ZnCd2SSe2 [Cmc2_1], uniaxial [100] strain of -2.4% by mBJ -> reciprocal of the direction-averaged inverse hole effective mass 0.512 m_e
RbBrF [I4/mmm], in the RbClF lattice by TM -> reciprocal of the direction-averaged inverse hole effective mass 1.980 m_e
AuCl3 [P2_1/c], +1% equibiaxial strain in (001) by rev-vdW-DF2 (remark: doubtful) -> reciprocal of the direction-averaged inverse hole effective mass 1.993 m_e
Al2SeSCl2 [Pm] by DFT-LDA -> reciprocal of the direction-averaged inverse hole effective mass 1.224 m_e
ThCdK2Te3S [Pm] by HSE -> reciprocal of the direction-averaged inverse hole effective mass 0.631 m_e
CuBaPTe4 [I-4] by r²SCAN (remark: doubtful: the gap is so narrow that the bands may be inverted) -> reciprocal of the direction-averaged inverse hole effective mass 0.356 m_e
ZrAg2Cs2Se4 [P1] by r²SCAN -> reciprocal of the direction-averaged inverse hole effective mass 1.357 m_e, E − E(C222 order, 100% unlike pairs) 116.7 meV atom⁻¹
Hf2AgLiSc2Se8 [Imm2] by r²SCAN -> reciprocal of the direction-averaged inverse hole effective mass 0.391 m_e, mixing enthalpy with respect to Imma ScLiHfSe4 and Imma ScAgHfSe4 0.853 meV atom⁻¹
Sc4S4TeSe [C2/m] by HISS+SOC (remark: doubtful) -> reciprocal of the direction-averaged inverse hole effective mass 0.372 m_e
rhombohedral BN by r²SCAN -> reciprocal of the direction-averaged inverse hole effective mass 0.931 m_e
Ba3GeTe4 [P4/mmm] by DFT-LDA -> reciprocal of the direction-averaged inverse hole effective mass 0.407 m_e, median photon energy hν for optical transitions 2.705 eV
Ca4GeTe5 [I4] by GGA-PBEsol -> reciprocal of the direction-averaged inverse hole effective mass 0.722 m_e, median photon energy hν for optical transitions 3.659 eV
BaSrAg2Se3 [Cm] by r²SCAN -> reciprocal of the direction-averaged inverse hole effective mass 0.478 m_e, mixing enthalpy with respect to C2/m Ba2Ag2Se3 and C2/m Sr2Ag2Se3 8.739 meV atom⁻¹
Bi2HfBaO8 [C2/m] by r2SCAN+D3(BJ)-ATM (remark: doubtful) -> reciprocal of the direction-averaged inverse hole effective mass 2.318 m_e
InBPSb [R3m] by DFT-LDA -> reciprocal of the direction-averaged inverse hole effective mass 0.136 m_e
alpha-oxygen (O), at 4.5 GPa by mBJ (remark: doubtful) -> reciprocal of the direction-averaged inverse hole effective mass 5.284 m_e